Simulation summary

crystal; space group; case; functional; remark; result
C16H12N2O; P-1, triclinic; -; r2SCAN+rVV10; -; electron band mass 2.80 m₀
CuMnTe4; P2/m; -; r2SCAN + spin-orbit coupling; -; orbital moment μ_L of Mn for spins parallel to [1 0 0.72] 0.054 μB
Zr2Co; I4/mcm, tetragonal; -; r²SCAN; -; worst-axis ρ_0λ 19.1 ×10⁻¹⁶ Ω m²
Im-3m Nb(110) on Pm-3m KMnF3(110); -; -; r2SCAN+rVV10; this method failed a lab check: work of separation; separation work 1.18 J m-2
hexagonal La2O3; -; complex formed by an aluminum-for-lanthanum substitution and a hafnium-for-lanthanum substitution; PBE0; -; E_bind (positive means attraction) for (Al_La–Hf_La) (q = +1) from Al_La (q = 0) + Hf_La (q = +1) 0.35 eV
C5H6N10O; P-1; -; r2SCAN+rVV10; -; "stiffness matrix element C11 37.7 GPa; stiffness matrix element C12 9.9 GPa; stiffness matrix element C13 13.4 GPa; stiffness matrix element C22 34.2 GPa; stiffness matrix element C23 23.2 GPa; stiffness matrix element C33 41.5 GPa"
BaMn2AsN2; P-1; -; r²SCAN; -; total magnetic moment per atom 0.00 Bohr magnetons per atom
NaCa2AlS4; I-42m, tetragonal; -; HSE06; "doubtful: it relaxed to a cell whose proportions differ from the given one's by over 8%; without LO-TO splitting"; highest optical phonon frequency at Γ 429 1/cm
Y2NiIr; P21/m, monoclinic; (101) surface plane, spin-paired calculation; r²SCAN; -; workfunction 3.15 eV
Sc3Zr4Al; Immm; -; r²SCAN; -; "nearest-neighbour Zr–Al distance 2.85 angstrom; nearest-neighbour Sc–Al distance 3.02 angstrom; nearest-neighbour Sc–Zr distance 3.10 angstrom; closest Zr–Zr contact distance 3.11 angstrom"
Y2OS2; P21/c, monoclinic; chromium-for-yttrium substitution, Wyckoff 4e, x = 0.36, y = 0.55, z = 0.25; r2SCAN with HSE06 band edges; further charges may be stable; "charge-state transition level (+3/+2) referenced to the VBM 0.17 eV; charge-state transition level (+3/+2) under the CBM 3.41 eV; charge-state transition level (+2/0) referenced to the VBM 0.71 eV; charge-state transition level (+2/0) under the CBM 2.87 eV; acceptor ionization energy (0/-1) 1.64 eV; charge-state transition level (0/-1) under the CBM 1.94 eV"
W3PdB3; Cmcm, orthorhombic; -; r²SCAN; -; "occupation n_5d per W atom 4.9; centre of gravity of the occupied W 5d states with respect to the Fermi energy -3.89 eV; occupation n_4d per Pd atom 9.0; centre of gravity of the occupied Pd 4d states with respect to the Fermi energy -5.10 eV; occupation n_2p per B atom 2.6; centre of gravity of the occupied B 2p states with respect to the Fermi energy -5.69 eV"